{"compound": "orthorhombic LuZn2", "space_group": "Imma, #74", "method": "DFT-r2SCAN", "modulus of elasticity in shear [GPa]": 53.4, "Young's modulus E [GPa]": 132, "Poisson ratio": 0.23, "calculated density [g/cm^3]": 9.15, "inverse volume compressibility [GPa]": 81.4, "universal anisotropy index A^U": 0.11}
{"compound": "monoclinic ordered Ba3PBr1.5Cl0.5", "space_group": "C2/m, #12", "method": "r²SCAN+rVV10", "optical dielectric constant (real part, 633 nm)": 3.8, "imaginary dielectric function ε_2(633 nm)": 0.73}
{"compound": "monoclinic BiInO4", "space_group": "P2/c, #13", "method": "DFT-r2SCAN", "closest Bi–O contact distance [Å]": 2.05, "closest In–O contact distance [Å]": 2.14}
{"compound": "monoclinic KNi2CoO6", "space_group": "C2/c, #15", "method": "r²SCAN+U", "κ_L along a at 300 K (BTE, r2SCAN+U) [W/mK]": 50.90, "lattice thermal conductivity along the b axis at 300 K (BTE, r2SCAN+U) [W/mK]": 57.05, "r²SCAN+U Boltzmann transport lattice thermal conductivity κ_lat along [001] at 300 K [W/mK]": 9.72, "r2SCAN+U Boltzmann-transport lattice thermal conductivity κ_l along the highest-κ direction at 300 K [W/mK]": 57.05, "phonon mean free path at 50% cumulative lattice thermal conductivity at 300 K (BTE, r2SCAN+U) [nm]": 42.0, "directionally averaged isotopically pure lattice thermal conductivity κ_lat at 300 K from the Boltzmann transport equation with r²SCAN+U [W/mK]": 39.05}
{"compound": "A15 V3As", "space_group": "Pm-3n, #223", "method": "DFT-r2SCAN", "lowest zone-centre optic mode frequency (negative when imaginary) [cm⁻¹]": 156.5}
{"compound": "BaErReN4", "space_group": "P21/m", "method": "DFT-r2SCAN", "remark": "4f levels left out", "distance to the convex hull [meV per atom]": 0.0, "calculated density [g/cm^3]": 7.43, "DFT+SOC formation energy [eV per atom]": -1.092}
{"compound": "Na2O", "space_group": "Fm-3m", "system": "electrons", "method": "r²SCAN + SOC", "thermopower at 600 K for a doping level of 1e+18 cm⁻³ [μV K⁻¹]": -455, "thermopower at 600 K for a doping level of 1e+19 cm⁻³ [μV K⁻¹]": -262, "thermopower at 600 K for a doping level of 1e+20 cm⁻³ [μV K⁻¹]": -99}
{"compound": "orthorhombic Sc2TiO5", "space_group": "Cmcm, #63", "method": "DFT-r2SCAN", "mean atomic volume [Å3/atom]": 12}